Simulation summary

compound  space group  case  theory  remark  result  observed
Pb2CdO2ICl  Cm  -  r2SCAN+rVV10 shifted to the HSE06 gap  -  onset of direct absorption at 1 per μm 3.20 eV; calculated onset above band gap 0.25 eV; onset of direct absorption at 10 per μm 4.00 eV; direct absorption at 589 nm 0.00 per μm; efficiency of an ideal solar cell 0.5 μm thick by direct absorption 2.3 %  -
USi3  Pm-3m  -  r2SCAN  -  shear modulus 97.1 GPa; Young's modulus 230 GPa; Poisson ratio 0.19; density 8.20 g/cm³; hydrostatic bulk modulus 122 GPa; universal anisotropy index 0.12  density = 8.15 g/cm³ (cubic, theoretical density)
SrNiCo2F8  P2/m  -  r2SCAN+U  -  energy of formation -2.75 eV per atom  -
DyNiSi2  Cmcm  -  r2SCAN  -  elastic constant (C11) 202 GPa; elastic constant (C12) 98.3 GPa; elastic constant (C13) 69.4 GPa; elastic constant (C22) 214 GPa; elastic constant (C23) 112 GPa; elastic constant (C33) 234 GPa  -
Nd3BeCrS7  P63  -  r2SCAN  -  electrons per atom (filled shells, Nd 5d) 1.8; electrons per atom (filled shells, Cr 3d) 4.7; band centre from the valence band top (filled shells, Cr 3d) -2.35 eV; electrons per atom (filled shells, S 3p) 4.7; band centre from the valence band top (filled shells, S 3p) -2.24 eV  -
Co2NiIr3  Cmmm  -  r2SCAN  -  states at Fermi level with spin-orbit coupling 0.96 per eV per atom; cohesive energy with spin-orbit coupling 5.45 eV/atom  -
TlSr4Al2O9  I4/mmm  -  r2SCAN  -  nearest neighbours (Al–O) 1.84 Å; nearest neighbours (Tl–O) 2.05 Å; nearest neighbours (Sr–O) 2.53 Å  -
amorphous SrTiO3  -  Ta on Ti's site, mean over sites  r2SCAN  the same calculation in HSE06 failed its lab check; a learned potential made the glass  transition level above valence band (+1/0) 3.23 eV; transition level above valence band (0/-1) 3.43 eV; transition level above valence band (+1/-1) 3.33 eV  -
CdMn2SnCl8  P2/m  -  r2SCAN+U+rVV10  -  energy of formation -1.40 eV per atom  -
Ba6AuN3  P21/m  -  r2SCAN+rVV10  -  electrons per atom (filled shells, Ba 5p) 5.9; band centre from the Fermi level (filled shells, Ba 5p) -13.78 eV; electrons per atom (filled shells, Au 5d) 9.9; band centre from the Fermi level (filled shells, Au 5d) -4.86 eV; electrons per atom (filled shells, N 2p) 4.7; band centre from the Fermi level (filled shells, N 2p) -1.89 eV  -
ordered Sn0.5Ge0.5Te  R3m  temperature: 300  r2SCAN+rVV10  -  lattice thermal conductivity in its best direction at 300 K by the Boltzmann equation in r2SCAN 1.97 W/(m K); mean lattice thermal conductivity with one isotope of each element at 300 K by the Boltzmann equation in r2SCAN 1.82 W/(m K); share of the heat-carrying phonons' scattering that is by four-phonon collisions at 300 K by the Boltzmann equation in r2SCAN 18.0 %; free path beyond which half of the heat is carried at 300 K by the Boltzmann equation in r2SCAN 7.3 nm; lattice thermal conductivity along a at 300 K by the Boltzmann equation in r2SCAN 1.97 W/(m K); lattice thermal conductivity along b at 300 K by the Boltzmann equation in r2SCAN 1.97 W/(m K)  -
CuGaCr4Te8  F-43m  -  r2SCAN+rVV10  -  shear modulus 28.0 GPa; Young's modulus 72.8 GPa; Poisson ratio 0.30; density 6.28 g/cm³; hydrostatic bulk modulus 61.0 GPa; universal anisotropy index 0.09  -
ordered BaS0.75Te0.25  Pmmm  -  r2SCAN  -  highest zone-centre vibration of the computed cell 202.8 cm⁻¹  -
Hg2SnSiP4  I-4  p-type conduction  HSE06+SOC  -  Seebeck coefficient at 900 K (doping 1e+18 per cm³) 700 μV/K; Seebeck coefficient at 900 K (doping 1e+19 per cm³) 505 μV/K; Seebeck coefficient at 900 K (doping 1e+20 per cm³) 311 μV/K; Seebeck coefficient at 900 K (doping 1e+21 per cm³) 139 μV/K  -
Y5SnS4  I4/m  -  r2SCAN  -  states at Fermi level with spin-orbit coupling 0.35 per eV per atom  -
TaIr4Al5  P4/mmm  -  r2SCAN  -  permittivity at 633 nm (ε1) -1.6; permittivity at 633 nm (ε2) 20  -
ordered Hf0.75Ti0.25O2  P-1  -  HSE06  -  calculated band gap 4.59 eV  -
CaPtGa  Pnma  -  r2SCAN  -  mean Bader basin volume (Ca) 13.2 Å³; mean Bader basin volume (Pt) 29.1 Å³; mean Bader basin volume (Ga) 17.1 Å³  -
L-Mg2NF  -  -  HSE06  -  calculated least direct gap 3.67 eV; calculated band gap with spin-orbit coupling 3.60 eV  -
DyCu2Si2  I4/mmm  -  r2SCAN  -  elastic constant (C11) 228 GPa; elastic constant (C12) 58.8 GPa; elastic constant (C13) 88.2 GPa; elastic constant (C33) 220 GPa; elastic constant (C44) 96.4 GPa; elastic constant (C66) 69.8 GPa  -
V4CoPt5  Pmmm  -  r2SCAN  -  plasma frequency 2.93 eV; rms Fermi velocity 2.54 ×10⁵ m/s; resistivity times mean free path 17.3 ×10⁻¹⁶ Ω m²; lowest plasma frequency 2.45 eV; highest plasma frequency 3.17 eV; resistivity times mean free path along best axis 13.4 ×10⁻¹⁶ Ω m²  -
LaOS  Cmce  -  r2SCAN  -  highest polar longitudinal frequency 508 cm-1  -
La2AsBr2  C2/m  -  r2SCAN+D3(BJ)  -  density of states within about 0.4 eV of the Fermi level 0.335 states/eV per atom; highest zone-centre vibration of the computed cell 195.3 cm⁻¹  -
La2NbAg  P2/c  -  r2SCAN  the magnetic order is undecided  largest atomic moment 0.30 μB; magnetisation 0.12 T; size of the spin polarisation at Fermi level 4 %; lead of parallel spins over the best other order 0.0 meV per magnetic atom  -